Calculations on Sn2Mg3SiN6 in P31m with SCAN yield a volume of the conventional unit cell of 152.8 Å³ and a number of formula units Z of 1.

With r²SCAN, we obtain for GaSnRbF6 in P1 (remark: doubtful) a cell volume (Z = 1) of 145.4 Å³.